- monoclinic O₄SeZr in P2₁/m: r2SCAN+D4 lowest optical vibration 69 cm⁻¹, highest vibration at Γ, with the longitudinal shift 928 cm⁻¹, total width of the hyperbolic ranges 702 cm⁻¹, lowest polar vibration 122 cm⁻¹
- trigonal DyK₃Nb₂O₈ in P3̄m1: DFT (r2SCAN) lowest optical vibration -28 cm⁻¹